First-principles data

Pd2PtGe4 [C2/m] / r2SCAN meta-GGA / elastic constant C46 18.4 GPa
AuCa2Ge4Pt3 [No. 115] / r2SCAN meta-GGA / elastic constant C11 159 GPa / elastic constant C12 67.5 GPa / elastic constant C13 102 GPa / elastic constant C33 167 GPa / elastic constant C44 25.9 GPa / elastic constant C66 12.1 GPa
CrF6Sr [No. 148] / r²SCAN+U / elastic constant C15 11.8 GPa
ZrPd2Al3 [P6/mmm] / r2SCAN meta-GGA / elastic constant C11 243 GPa / elastic constant C12 88.7 GPa / elastic constant C13 87.3 GPa / elastic constant C33 308 GPa / elastic constant C44 79.7 GPa